Calculated properties

With r2SCAN+rVV10 with HSE06 band edges, we obtain for Ni on W's site in 2H-WS2 [P63/mmc] a transition level above valence band (+1/0) of 0.04 eV, a transition level below conduction band (+1/0) of 1.62 eV, a transition level above valence band (0/-1) of 0.70 eV, a transition level below conduction band (0/-1) of 0.96 eV, a transition level above valence band (-1/-2) of 1.40 eV and a transition level below conduction band (-1/-2) of 0.26 eV.